First-principles data

Calculations on tetragonal Sr₂LaBiAlO₄ (P4/nmm) with DFT (r2SCAN) yield an energy width ΔE of the transparent range above the lowest plasmon resonance of 1.05 eV, an energy width of the hyperbolic regime of 1.68 eV, a C* of 35, a CIE 1976 lightness (L*) of 43, an a* (CIE 1976 L*a*b*) of 35 and a color coordinate b* of 0.0.